{"formula": "YNiB2", "sg": "Amm2", "case": "at 2 GPa", "xc": "MACE-MPA-0 (machine-learned potential)", "softest optical mode frequency at q = 0 (negative if unstable) [cm-1]": 139.1}
{"formula": "YMn2Al", "sg": "Pmc21", "xc": "r²SCAN", "principal component of the electric field gradient at the yttrium site [×10²¹ V/m²]": -3.73, "Y-site field-gradient asymmetry parameter": 0.43, "principal component of the electric field gradient at the aluminum site [×10²¹ V/m²]": 1.74, "Al-site field-gradient asymmetry parameter": 0.58, "Al quadrupolar coupling constant CQ (absolute value) [MHz]": 6.16, "highest-frequency Al NQR line [MHz]": 1.75}
{"formula": "YMgPdZn", "sg": "F-43m", "xc": "r²SCAN", "⟨q_Bader⟩(Y) [e]": 1.60, "⟨q_Bader⟩(Mg) [e]": 1.51, "⟨q_Bader⟩(Pd) [e]": -1.95, "⟨q_Bader⟩(Zn) [e]": -1.17}
{"formula": "Y6MgNi2", "sg": "Immm", "xc": "r²SCAN", "unscreened plasma energy of the conduction electrons [eV]": 1.59, "smallest principal Drude plasma energy ħω_p [eV]": 1.50, "position of the lowest plasmon resonance [eV]": 12.23, "quasi-static Q_LSPR (−ε1/ε2) at 633 nm": 0.27, "solar absorptance of an opaque sample [%]": 42, "visible light transmission (VLT) through a 10 nm film [%]": 30}
{"formula": "NiS", "sg": "Fm-3m", "xc": "PBEsol+DMFT", "largest screened d-shell local moment in the paramagnetic phase [μB]": 0.183, "largest equal-time local magnetic moment of any d shell [μB]": 1.074, "m*/m_band": 1.530}
{"formula": "monoclinic ZrO2", "case": "germanium dopant on a zirconium site paired with a fluorine interstitial (Ge_Zr–F_i)", "xc": "HSE06", "remark": "Ge_Zr–F_i(+2) can rearrange into a lower defect; Ge_Zr–F_i can rearrange into a lower defect; the host may rearrange around Ge_Zr–F_i(+2); F_i(+1) can rearrange into a lower defect; F_i can rearrange into a lower defect", "Eb (Fermi level at the host's own trapped hole's level, energy released on pairing) [eV]": 0.14}
{"formula": "ZB GaAs(110) slab", "case": "GaAs-terminated, with GaAs beneath, from the bulk band edges", "xc": "HSE06", "surface ionization potential [eV]": 5.3, "experiment": "surface ionisation energy = 5.4 eV (single crystal, (110) face, cleaved surface, photoelectric yield spectra)"}
{"formula": "La2Pd4InAl3", "sg": "P-4m2", "xc": "r²SCAN", "number of electrons in occupied 5s states per In atom": 1.1, "occupied In 5s band centre relative to EF [eV]": -5.86, "number of electrons in occupied 5p states per In atom": 2.1, "occupied In 5p band centre relative to EF [eV]": -2.71, "number of electrons in occupied 3p states per Al atom": 2.0, "occupied Al 3p band centre relative to EF [eV]": -2.60}
{"formula": "FeCo4In5", "sg": "P4/mmm", "xc": "r²SCAN", "V/N [Å3/atom]": 16}
{"formula": "HfNb2MoC4", "sg": "C2/m", "xc": "GGA-PBEsol", "average DOS within approximately ±0.2 eV of the Fermi level [states/eV per atom]": 0.413, "GH [GPa]": 199.6, "polycrystalline Young's modulus (Hill) [GPa]": 492.7, "Poisson's ratio from the Hill-averaged bulk and shear moduli": 0.234, "vL (polycrystal) [km s⁻¹]": 7.758, "polycrystalline transverse sound velocity [km s⁻¹]": 4.572}
{"formula": "La2ScPd3Ge4", "sg": "P-4m2", "xc": "r²SCAN", "E_f [eV atom⁻¹]": -0.9}
{"formula": "PdPt2In2", "sg": "C2/c", "xc": "r²SCAN", "imaginary part of the dielectric constant due to interband transitions at 3 eV": 11, "imaginary part of the dielectric constant due to interband transitions at 5 eV": 7.5}
{"formula": "hexagonal magnesium boron nitride (10-10) on a cubic zirconia(110) substrate", "xc": "r2SCAN+rVV10 with HSE06 band edges", "valence band discontinuity ΔEv (positive if higher in Mg3BN3) [eV]": 1.51, "conduction band discontinuity ΔEc (positive if higher in Mg3BN3) [eV]": -0.91}
{"formula": "Ca2LaAu3", "sg": "Cmmm", "xc": "r²SCAN", "E_f [eV atom⁻¹]": -0.8}
{"formula": "Cd3SnSe4", "sg": "I-42m", "case": "[100] axis strained uniaxially by +2%", "xc": "HSEsol", "V/N [Å3/atom]": 30}
{"formula": "trigonal barium zincate (10-10)/cubic boron arsenide (111)B", "xc": "r2SCAN+rVV10", "W_sep [J/m²]": 2.13, "minimum interfacial distance [Å]": 1.23, "interfacial dipole shift [eV]": -3.13}
{"formula": "Sc2WRu5B2", "sg": "P4/mbm", "xc": "r²SCAN", "calculated band gap including spin-orbit coupling [eV]": 0.00}
{"formula": "Sn(SeO3)2", "sg": "R3", "case": "Mössbauer signal from 119Sn nuclei", "xc": "r2SCAN+rVV10", "tin isomer shift referenced to SnO2 or CaSnO3 [mm/s]": -0.01, "quadrupole splitting (QS) at the Sn site [mm/s]": 0.32, "principal component of the electric field gradient at the tin site [×10²¹ V/m²]": -3.81, "Sn-site field-gradient asymmetry parameter": 0.00}
{"formula": "TiSbTe4", "sg": "P21/m", "xc": "r2SCAN+rVV10", "V/N [Å3/atom]": 30}
{"formula": "cubic gallium arsenide (110) with an orthorhombic V3B4(001) overlayer", "xc": "r2SCAN+rVV10 with HSE06 band edges", "remark": "this method failed a lab check: a barrier's change between two metals on one substrate", "n-type barrier height [eV]": 0.671, "p-type barrier height [eV]": 0.635}
{"formula": "Li2Ba2SbAs", "sg": "P-6m2", "case": "barium-on-lithium antisite (BaLi), under growth conditions most conducive to the defect, on the 1a site at (0, 0, 0)", "xc": "r2SCAN+rVV10 with HSE06 band edges", "formation energy in the +1 charge state with the Fermi level at the valence band maximum [eV]": 0.16}
{"formula": "InGeTe", "sg": "R-3m", "case": "2D sheet, 1L", "xc": "rVV10", "cleavage energy [J/m²]": 0.4}
{"formula": "V2WNb2", "sg": "R-3m", "xc": "GGA-PBEsol", "C33 [GPa]": 257.3, "C44 [GPa]": 60.23, "direction-averaged ωp [eV]": 6.258, "Drude plasma frequency for light polarized in the basal plane [eV]": 6.164, "Drude plasma frequency for light polarized along c [eV]": 6.444, "direction-averaged ρλ [10⁻¹⁶ Ω m²]": 5.849}
{"formula": "Li3Pd4Be16Al", "sg": "I-42m", "xc": "r²SCAN", "V/N [Å3/atom]": 10}
{"formula": "Zr4C2Bi", "sg": "R-3m", "xc": "r²SCAN", "unscreened plasma energy of the conduction electrons [eV]": 3.98, "smallest principal Drude plasma energy ħω_p [eV]": 2.06, "position of the lowest plasmon resonance [eV]": 16.26, "quasi-static Q_LSPR (−ε1/ε2) at 633 nm": 0.22, "solar absorptance of an opaque sample [%]": 43, "visible light transmission (VLT) through a 10 nm film [%]": 38}
{"formula": "YBi(PO4)2", "sg": "I-4m2", "case": "hydrogen interstitial (H_i)", "xc": "r2SCAN with HSE06 band edges", "(+/-) transition level above the valence band [eV]": 3.88, "(+/-) transition level below the conduction band [eV]": 2.36}
{"formula": "Al2Se3", "sg": "R-3c", "xc": "r²SCAN", "softest optical mode frequency at q = 0 (negative if unstable) [cm-1]": 115.6}
{"formula": "Pr2TiO5", "sg": "Pnma", "xc": "r²SCAN", "C11 [GPa]": 179, "C12 [GPa]": 90.6, "C13 [GPa]": 105, "C22 [GPa]": 229, "C23 [GPa]": 111, "C33 [GPa]": 188}
{"formula": "MgCdZn2O4", "sg": "Pm", "case": "+2% biaxial strain in the (010) plane, other dimensions held", "xc": "GGA-PBEsol", "calculated energy band gap [eV]": 0.7}
{"formula": "WTiCN", "sg": "R3m", "case": "at 7.5 GPa", "xc": "HSE06", "remark": "without LO-TO splitting", "top zone-centre optical mode [cm-1]": 749}
{"formula": "Ba2SiSe4", "sg": "P21/m", "case": "(011) surface, ending in Ba over 2 Se, from the bulk band edges", "xc": "r2SCAN+rVV10", "surface electron affinity (EA) [eV]": 2.0}
{"formula": "Mn2GeS4(010) slab", "sg": "Pnma", "case": "MnGeS2-terminated, with S beneath, from the bulk band edges", "xc": "HSE06", "surface ionization potential [eV]": 5.9}